Computed values

1. AlLi2S4Sc [Imma]: r²SCAN electron DOS mass mde 0.89 m₀, conduction band effective density of states Nc at 300 K 2.1e+19 cm^-3, energy separation to the next conduction band 0.01 eV, mh* 0.93 m₀, m*_DOS,h 1.7 m₀, effective density of states in the valence band at 300 K 5.8e+19 cm^-3
2. KMo2O8Rb3 [P-3m1]: r²SCAN electron DOS mass mde 7.6 m₀, conduction band effective density of states Nc at 300 K 5.2e+20 cm^-3, energy separation to the next conduction band 0.00 eV, mh* 10 m₀, m*_DOS,h 21 m₀, effective density of states in the valence band at 300 K 2.5e+21 cm^-3
3. ClK6O5P [F-43m]: r²SCAN electron DOS mass mde 0.53 m₀, conduction band effective density of states Nc at 300 K 9.7e+18 cm^-3, energy separation to the next conduction band 1.84 eV, energy spacing of the two uppermost valence bands 0.00 eV
4. Ag2CaCl8Pu [P2/m]: r2SCAN+rVV10 electron DOS mass mde 19 m₀, conduction band effective density of states Nc at 300 K 2e+21 cm^-3, energy separation to the next conduction band of the same spin 0.07 eV, mh* 4.3 m₀, m*_DOS,h 9.0 m₀, effective density of states in the valence band at 300 K 6.8e+20 cm^-3
5. ScSe4Tl [P4/nbm]: r2SCAN+rVV10 electron DOS mass mde 1.3 m₀, conduction band effective density of states Nc at 300 K 3.9e+19 cm^-3, energy separation to the next conduction band 0.42 eV, mh* 0.43 m₀, m*_DOS,h 1.2 m₀, effective density of states in the valence band at 300 K 3.4e+19 cm^-3
6. PaRbS3 [Pm-3m]: r2SCAN+rVV10 electron DOS mass mde 9.4 m₀, conduction band effective density of states Nc at 300 K 7.3e+20 cm^-3, energy separation to the next conduction band 0.00 eV, mh* 0.63 m₀, m*_DOS,h 3.2 m₀, effective density of states in the valence band at 300 K 1.5e+20 cm^-3
7. Br12S2Zr [R-3m]: r2SCAN+rVV10 electron DOS mass mde 0.44 m₀, conduction band effective density of states Nc at 300 K 7.2e+18 cm^-3, energy separation to the next conduction band 0.12 eV, mh* 3.1 m₀, m*_DOS,h 3.6 m₀, effective density of states in the valence band at 300 K 1.7e+20 cm^-3
8. PS4Sm [I4_1/acd]: r²SCAN electron DOS mass mde 4.2 m₀, conduction band effective density of states Nc at 300 K 2.1e+20 cm^-3, energy separation to the next conduction band 0.00 eV, mh* 1.9 m₀, m*_DOS,h 2.8 m₀, effective density of states in the valence band at 300 K 1.2e+20 cm^-3
9. CdF9Mn2Tl3 [P-3m1]: r2SCAN+U electron DOS mass mde 1.3 m₀, conduction band effective density of states Nc at 300 K 3.5e+19 cm^-3, energy separation to the next conduction band of the same spin 0.88 eV, mh* 21 m₀, m*_DOS,h 31 m₀, effective density of states in the valence band at 300 K 4.4e+21 cm^-3
10. C12H24Al2F12N24Zn3 [R-3]: r2SCAN+rVV10 electron DOS mass mde 13 m₀, conduction band effective density of states Nc at 300 K 1.2e+21 cm^-3, energy separation to the next conduction band 0.00 eV, mh* 11 m₀, m*_DOS,h 11 m₀, effective density of states in the valence band at 300 K 8.7e+20 cm^-3
11. FeNi2O6Sb [R3]: r2SCAN+U electron DOS mass mde 25 m₀, conduction band effective density of states Nc at 300 K 3.1e+21 cm^-3, energy separation to the next conduction band of the same spin 0.06 eV, mh* 6.8 m₀, m*_DOS,h 13 m₀, effective density of states in the valence band at 300 K 1.2e+21 cm^-3
12. TlMgMnCl6 [P-3]: r2SCAN+U+rVV10 electron DOS mass mde 1.1 m₀, conduction band effective density of states Nc at 300 K 2.9e+19 cm^-3, energy separation to the next conduction band of the same spin 3.55 eV, mh* 4.4 m₀, m*_DOS,h 9.9 m₀, effective density of states in the valence band at 300 K 7.8e+20 cm^-3